Formula; Space group; Theory; Result
MgCu2O3; P3m1; PET-OMat-S (machine-learned potential); "unit cell volume 141.8 Å³; number of atoms in the cell 12; volume per atom 11.82 Å³"
Sr2Fe(CN)2; Amm2; r2SCAN; "unit cell volume (14 atoms) 219.4 Å³; volume per atom 15.67 Å³"
Cu2O; Pn-3m; MACE-MPA-0 (machine-learned potential); "volume of the unit cell 79.05 Å³; number of atoms in the cell 6"
Ca6RuO8; Fm-3m; r2SCAN; "volume of the unit cell 838.8 Å³; number of formula units Z 4"
TlMnPuCl6; P-31c; r²SCAN+U+rVV10; "cell volume 543.6 Å³; number of atoms in the cell 18"
CrB-type CaSi; -; PBE; volume of the unit cell (Z = 4) 190.4 Å³
BiScBr6; R-3; r²SCAN+rVV10; volume of the conventional unit cell (hexagonal axes, 24 atoms) 733.2 Å³
BaWF6; P312; PBEsol; "unit-cell volume 154.6 Å³; number of formula units Z 1"
MgAgO2; Cmmm; r2SCAN; volume of the unit cell (Z = 4) 188.3 Å³
CaIr; Pm-3m; r2SCAN; "volume of the conventional unit cell 38.78 Å³; number of formula units Z 1"
CoCu; Cmmm; PET-OMat-S (machine-learned potential); "cell volume (Z = 2) 45.80 Å³; volume per atom 11.45 Å³"
PdSe2; Pnnm; r2SCAN; "cell volume 140.4 Å³; number of formula units Z 2"
IrOsSbTeS2; Pca21; r²SCAN+rVV10; conventional cell volume (Z = 4) 442.6 Å³
PbGe; Imm2; PBEsol; "cell volume 499.1 Å³; number of formula units Z 8"
AgIn5Se8; F-43m; PBEsol; cell volume (Z = 4) 1454 Å³
W3OsS4; P-1; r2SCAN; unit cell volume (16 atoms) 257.8 Å³
TaWMo2S8; P3m1; rVV10; "cell volume (Z = 1) 227.0 Å³; volume per atom 18.92 Å³"
RbScTe2; R-3m; PET-OMat-S (machine-learned potential); "unit-cell volume (hexagonal axes) 417.2 Å³; number of formula units Z 3"
Y5Rh2O12; C2/m; SevenNet-0 (machine-learned potential); "unit-cell volume 510.9 Å³; number of formula units Z 2"
YScV2Si4S4; I4mm; PET-MAD-S 1.6 (machine-learned potential); unit cell volume (24 atoms) 386.1 Å³
Mn2PbAs; P-3m1; r2SCAN; unit cell volume (8 atoms) 172.2 Å³
Ti3NbNi2; P4/mmm; HSEsol; "cell volume (6 atoms) 85.76 Å³; volume per atom 14.29 Å³"
Ni7B; P63/mmc; r2SCAN; "cell volume V 159.7 Å³; number of atoms in the cell 16"
CrV3Se8; R-3m; r²SCAN+rVV10; "volume of the unit cell (hexagonal axes) 750.2 Å³; number of atoms in the cell 36; volume per atom 20.84 Å³"
BiIrS; P21/c; r2SCAN; "volume of the unit cell 245.9 Å³; number of formula units Z 4"
V4RuRh3; Pmc21; r2SCAN; "unit cell volume 216.0 Å³; number of formula units Z 2"
CsKO; P4/nmm; r2SCAN; "cell volume 146.2 Å³; number of formula units Z 2"
LaHfSbO5; P-4; r²SCAN+rVV10; "cell volume V 922.2 Å³; number of formula units Z 8"
Gd2LuFeO6; Cmc21; r2SCAN; "cell volume 536.4 Å³; number of atoms in the cell 40; volume per atom 13.41 Å³"
PrAg5Al7; Imm2; r2SCAN; "conventional cell volume 462.3 Å³; number of atoms in the cell 26; volume per atom 17.78 Å³"
GaAl2Sb3; Imm2; PET-OMAD-S (machine-learned potential); "cell volume V (Z = 2) 347.2 Å³; volume per atom 28.93 Å³"
CsGeSb; P3m1; HSE06; conventional cell volume (3 atoms) 108.4 Å³